Simulation summary

Cu(111)–rhombohedral trifluoride-structured AlF3(10−10) interface; r2SCAN+rVV10 (remark: this method failed a lab check: a work of adhesion's change between two substrates); interface separation energy: 0.220 J/m^2; adhesion work (no more than twice the surface energy of the metal): 0.220 J/m^2; wetting angle: 152 °
PbI2 (space group P63mc, #186); r2SCAN+rVV10; effective mass of holes in the a–b plane: 1.4 m₀; c-axis hole effective mass: 0.81 m₀
La2AgGaS5 (space group Cmc21, #36), at a temperature of 300 K; r2SCAN meta-GGA; wavenumber below which modes carry 50% of the heat in a polycrystal with 100 nm grains: 65 1/cm; wavenumber below which modes carry 90% of the heat in a polycrystal with 100 nm grains: 152 1/cm
Nb5SnGe2 (space group I4/mcm, #140); r2SCAN meta-GGA; 4d orbital population per Nb atom (occupied states): 4.3; occupied Nb 4d band centre relative to E_F: -2.43 eV; 5s orbital population per Sn atom (occupied states): 1.2; occupied Sn 5s band centre relative to E_F: -8.73 eV; 5p orbital population per Sn atom (occupied states): 2.8; occupied Sn 5p band centre relative to E_F: -3.47 eV
SrMg2WN4 (space group Pmn21, #31); r2SCAN meta-GGA; elastic constant C44: 33.8 GPa; elastic constant C55: 66.6 GPa; elastic constant C66: 67.9 GPa
BaMg2(PO4)2 (space group R-3, #148); HSE06 hybrid DFT; high-frequency dielectric constant: 2.69; index of refraction: 1.64; birefringence δ: 0.003; sub-bandgap reflectance: 0.059; electronic polarisability: 13.5 Å³ per formula unit
KEuP4O12 (space group P21/c, #14); r2SCAN meta-GGA; 3p orbital population per P atom (occupied states): 1.1; occupied P 3p band center relative to the valence band maximum: -5.54 eV; 2p orbital population per O atom (occupied states): 5.0; occupied O 2p band center relative to the valence band maximum: -2.77 eV
InTa3Se6 (space group P63/mcm, #193); r2SCAN+rVV10; electronic density of states N(E_F) with SO coupling: 0.52 per eV per atom
MnNi2 (space group Cmcm, #63); r2SCAN meta-GGA; distance between the nearest manganese and nickel atoms: 2.46 Å; smallest nickel–nickel separation d_min: 2.46 Å
ordered BeZn1.5Cd0.5SeTe2 (space group C2, #5); DFT (PBEsol); direction-averaged hole mass m_h (harmonic mean): 0.230 m₀; G_H: 25.80 GPa; aggregate Young's modulus Y (VRH): 67.04 GPa; Poisson's ratio (Hill): 0.299; speed of sound (longitudinal, polycrystalline): 4.035 km/s
MgVN2 (space group P2/c, #13); r2SCAN meta-GGA; ΔH_f: -1.20 eV atom⁻¹
Rb2AsP2 (space group Fmmm, #69); HSE06 hybrid DFT; theoretical electronic band gap: 1.16 eV
Cu4HfS4 (space group I-42m, #121); r2SCAN meta-GGA; volume per atom: 18.2 Å^3/atom
Ag2HgSiSeS3 (space group Cm); r2SCAN meta-GGA; max. EO coefficient r_ij: 13.4 pm/V; maximum n³r: 279 pm/V; maximum n³r/ε with ε along the applied field: 21.2 pm/V
spinel Ni2GeO4; r2SCAN+U; electron band mass: 0.35 m₀
BiTlF6 (space group R-3, #148), +2.4% equibiaxial strain in (10-10); r2SCAN meta-GGA (remark: without LO-TO splitting); highest phonon wavenumber at q = 0 (without LO–TO splitting): 506 1/cm
Hf3RuAl3Si2 (space group P-62m); r2SCAN meta-GGA; electric field gradient (EFG) V_zz at hafnium nuclei: 12.6 ×10²¹ V/m²; EFG asymmetry parameter η at the Hf site: 0.29; abs(C_Q) for Hf: 1029 MHz; highest pure quadrupole resonance frequency of hafnium: 219 MHz; electric field gradient (EFG) V_zz at ruthenium nuclei: 1.11 ×10²¹ V/m²; EFG asymmetry parameter η at the Ru site: 0.00
alpha-NbO2 (space group I41/a), neutral H interstitial, 48-atom cell, O-rich; r2SCAN meta-GGA; ΔE_f: 0.93 eV
La3Li2Sn2 (space group Immm, #71), +2.4% biaxial (001) strain at constant perpendicular cell length; PET-MAD-S 1.6 (machine-learned potential); strain energy: 11.25 meV atom⁻¹; average in-plane normal stress (+ tensile, − compressive): 2.431 GPa
K2PbCdO4 (space group P2/m, #10); HSE06 hybrid DFT; theoretical electronic band gap: 2.14 eV
Ga2AlPAs2 (space group Cm, #8), Se-for-As substitution, 1/10 substitution; HSE06 hybrid DFT (remark: doubtful: it includes the strain energy of another functional's geometry); substitutional energy: 0.87 eV
MnNiCu2 (space group P4/mmm); r2SCAN meta-GGA; DOS at E_F: 0.24 per eV per atom
NaNbO2F2 (space group P21/c, #14), (10-1) slab, top layer a half layer of F, then a half layer of F and O, from the bulk band edges; HSE06 hybrid DFT; E_vac − E_CBM: 4.52 eV
WN2 (space group Fd-3m); r2SCAN + SOC (remark: The undoped crystal's own electrons and holes change the coefficient by 10 μV/K or more up to 10¹⁸ per cm³ at 900 K, and the second set's often at heavier doping and lower temperature too. Those values hang on the gap, and on giving electrons and holes the same relaxation time. r2SCAN usually makes a gap too narrow. HSE06 gives these bands a gap of 1.36 eV); Seebeck coefficient S of the undoped material at 600 K: -197 μV K⁻¹; Seebeck coefficient S of the undoped material at 900 K: -138 μV K⁻¹